Simulation summary

Formula; Space group; Method; Volume of the unit cell [Å³]; Number of formula units Z
Th3Ni3Sn4; I-43d; DFT (r2SCAN); 902.0; 4